Calculated properties

r2SCAN+rVV10 with HSE06 band edges gives a vacant Cs site in Cs2NaErCl6 [Fm-3m, cubic] (growth conditions giving the lowest defect formation energy) (remark: further charges may be stable) a formation energy with Fermi level at valence band top (charge +1) of 1.84 eV, a formation energy with Fermi level at valence band top (charge 0) of 1.79 eV and a formation energy with Fermi level at valence band top (charge -1) of 3.24 eV.
r2SCAN with HSE06 band edges predicts that C at the O position in delta-SrSiO3 (2i site at (0.44, 0.69, 0.86), under the growth conditions most favorable for the defect) has a formation energy with Fermi level at valence band top (charge +1) of 0.81 eV, a formation energy with Fermi level at valence band top (charge -1) of 6.97 eV and a formation energy with Fermi level at valence band top (charge -2) of 10.69 eV.
r2SCAN+rVV10 with HSE06 band edges predicts that interstitial Se in Cd4TeSe3 [R3m, rhombohedral] (growth conditions giving the lowest defect formation energy) (remark: further charges may be stable) has a formation energy with Fermi level at valence band top (charge 0) of 1.82 eV.
r2SCAN with HSE06 band edges gives a H interstitial in LaPS [Pnma, orthorhombic] (growth conditions giving the lowest defect formation energy) (remark: further charges may be stable) a formation energy with Fermi level at valence band top (charge +1) of 0.73 eV and a formation energy with Fermi level at valence band top (charge -1) of 2.37 eV.
r2SCAN+rVV10 with HSE06 band edges gives a vacant Si site in GeSi2As3 [C2/m, monoclinic] (4i site at (0.26, 0, 0.71), under the growth conditions most favorable for the defect) (remark: further charges may be stable) a formation energy with Fermi level at valence band top (charge +1) of 2.50 eV, a formation energy with Fermi level at valence band top (charge 0) of 1.94 eV, a formation energy with Fermi level at valence band top (charge -1) of 2.47 eV and a formation energy with Fermi level at valence band top (charge -2) of 3.30 eV.
r2SCAN with HSE06 band edges gives As at the S position in sodalite-type Mg4P6N12S (growth conditions giving the lowest defect formation energy) a formation energy with Fermi level at valence band top (charge +3) of -1.45 eV, a formation energy with Fermi level at valence band top (charge +2) of -0.99 eV, a formation energy with Fermi level at valence band top (charge +1) of -0.93 eV, a formation energy with Fermi level at valence band top (charge 0) of 0.20 eV and a formation energy with Fermi level at valence band top (charge -1) of 2.61 eV.
r2SCAN with HSE06 band edges predicts that Al at the Zn position in CaZn2As2 [P-3m1, trigonal] (growth conditions giving the lowest defect formation energy) has a formation energy with Fermi level at valence band top (charge +1) of -0.25 eV and a formation energy with Fermi level at valence band top (charge 0) of 1.03 eV.
r2SCAN with HSE06 band edges gives P at the Si position in Y2SiO5 [P2_1/c, monoclinic] (growth conditions giving the lowest defect formation energy) (remark: further charges may be stable) a formation energy with Fermi level at valence band top (charge +1) of -3.71 eV and a formation energy with Fermi level at valence band top (charge -1) of 6.41 eV.